TaSn2–AlP(001) interface by r²SCAN with HSE06 band edges (remark: this method failed its lab check) → n-type Schottky barrier 0.85 eV, p-type Schottky barrier 1.41 eV
CoAl on InGaP2(001) by r²SCAN with HSE06 band edges (remark: this method failed a lab check: a barrier's change between two contacts on one III–V crystal; this method failed a lab check: a barrier's change between two nitrides or other such compounds on Si or Ge) → n-type Schottky barrier 0.70 eV, p-type Schottky barrier 1.03 eV
PtTe2–diamond(111) interface by r²SCAN with HSE06 band edges (remark: this method failed its lab check) → n-type Schottky barrier 4.36 eV, p-type Schottky barrier 0.93 eV
Cmcm YGe(001) on I4mm BaSrTi2O6(100) [perovskite (110)] by r²SCAN+rVV10 with HSE06 band edges (remark: this method failed a lab check: a barrier's change between two metals on one substrate) → n-type Schottky barrier 0.06 eV, p-type Schottky barrier 3.24 eV